{"compound": "MgCd6Se5Te2", "space_group": "#160", "method": "PET-OMat-S (machine-learned potential)", "unit cell volume (hexagonal axes) [Å³]": 1317, "number of formula units Z": 3}
{"compound": "GeS", "space_group": "#160", "method": "PBEsol", "volume of the unit cell (hexagonal axes, Z = 3) [Å³]": 119.8, "volume per atom [Å³]": 19.96}